r²SCAN+rVV10 predicts that orthorhombic CsAcHgTe3 in Cmcm, orthorhombic has a unit cell volume of 978.7 Å³ and a number of atoms in the cell of 24.
r²SCAN+D3(BJ) gives monoclinic Sb2Te3 in C2/m, monoclinic a unit cell volume of 664.7 Å³ and a number of formula units Z of 4.
DFT-r2SCAN gives monoclinic V7Mo2 in C2/m, monoclinic a cell volume (Z = 2) of 248.4 Å³ and a volume per atom of 13.80 Å³.
PW91 gives V2O5 in I4/mmm a unit-cell volume of 218.6 Å³, a number of atoms in the cell of 14 and a volume per atom of 15.61 Å³.
DFT (LDA) predicts that InLiO in P4/mmm has a unit cell volume (3 atoms) of 38.01 Å³.
BEEF-vdW gives orthorhombic YPtAlGe in Cmcm, orthorhombic a unit-cell volume of 315.1 Å³ and a number of formula units Z of 4.
DFT-r2SCAN predicts that hexagonal YMgGa in P-62m, hexagonal has a volume of the unit cell of 202.4 Å³ and a number of atoms in the cell of 9.
DFT-r2SCAN predicts that hexagonal BaAuGaH4 in P6_3mc, hexagonal has a volume of the conventional unit cell of 216.6 Å³ and a number of formula units Z of 2.
rMS-RPBEl predicts that LiICl2 in P63/mmc has a unit cell volume (8 atoms) of 246.0 Å³.
DFT-PBEsol predicts that tetragonal Hf3Ga2 in P4/mbm, tetragonal has a cell volume of 186.8 Å³ and a number of formula units Z of 2.
DFT-r2SCAN gives cubic Sr3InO in Pm-3m, cubic a unit cell volume (5 atoms) of 140.8 Å³.
DFT-PBEsol predicts that hexagonal TiNb2C in P6_3/mmc, hexagonal has a unit-cell volume of 117.9 Å³ and a number of formula units Z of 2.